Calculations on Ru migration by the interstitial mechanism in C (diamond-cubic, charge 0, unpaired electrons: 2) with HSE06 (remark: If the spin changes on the way, to 0 unpaired electrons, the barrier in r2SCAN could be as low as 4.01 eV; If the spin changes on the way, to 0 unpaired electrons, the barrier in HSE06 could be as low as 3.85 eV; r2SCAN's value in the smaller cell, where this and the later corrections are taken, differs from the larger cell's by 0.27 eV) yield a migration energy barrier for 3D percolation of 4.27 eV.